When AlB2-type yttrium disilicide is calculated with revPBE+D3, the formation energy is -0.67 eV/atom. We ran r²SCAN on tetragonal GaPt$_{7}$Ca$_{2}$P$_{3}$ in I-4m2 and found that its absorption of a small sphere in water (400 to 700 nm) is 17 μm²/μm³ and its absorption of a small sphere in water (700 to 1350 nm) is 3.9 μm²/μm³. We ran r2SCAN+rVV10 and r2SCAN on SbF4 in P21/c and found that its strongest infrared line is 357 cm-1, its strongest infrared line's intensity is 121 km/mol, its total infrared intensity is 1451 km/mol and its highest polar longitudinal frequency is 706 cm-1. When orthorhombic cesium europium bromide in Pnma is calculated with r2SCAN+rVV10, the gap slope with pressure is 63.9 meV/GPa, the calculated gap slope with log volume is -1.24 eV, the calculated least direct gap slope with log volume is -1.24 eV, the log moment slope with log volume is 0.00 and the hydrostatic bulk modulus is 19.4 GPa.